First-principles data

compound  space group  case  method  result
Hg3SiF6  P2/m  -  r2SCAN+rVV10  net magnetic moment μ 0.0 μB per atom
CuAu-ordered GaInP2  P-4m2  (001) plane strained biaxially by +1%  DFT-PBEsol  lattice strain Δd/d_0 of the (001) planes -1.009 %
caesium hexachloroniobate(V)  R-3m  -  DFT-r2SCAN  density 2.90 g/cm3
Cd2Sr2SbAs2  C2/m  -  r2SCAN+rVV10  density 5.76 g/cm3; cohesive energy of the solid 3.10 eV per atom